Simulation summary

At the r²SCAN+rVV10 level, C<sub>13</sub>H<sub>16</sub>ClN<sub>5</sub>O<sub>3</sub>PtS [P-1, #2] shows an E<sub>hull</sub> of 323 meV atom⁻¹, a cohesive energy per atom of 4.66 eV per atom, a ρ<sub>calc</sub> of 2.24 g/cm3 and an E<sub>form</sub> (SOC) of -0.146 eV per atom.